Calculated properties

Calculations on silver (Pmmm) with r²SCAN+rVV10 yield a crystallographic density D_x of 10.37 g/cm³, an energy relative to the most stable decomposition products of 53 meV atom⁻¹, a cohesive energy of 3.12 eV per atom and a density of states at the Fermi energy of 0.26 per eV per atom. As measured, Ag (Fm-3m) has a cohesive energy of 284.55 kJ/mol (atomisation enthalpy at 298 K). As measured, Ag (phase not stated) has a density of 10.5 g/cm³ (293 K, cubic).
With PBEsol, we obtain for Cd2AgSn (F-43m) a crystallographic density D_x of 8.712 g/cm³, an average distance from each atom to its closest neighbor of 3.035 Å, a cell length a of 7.008 Å and a mean Cd-site bond distance (CN = 8) of 3.035 Å.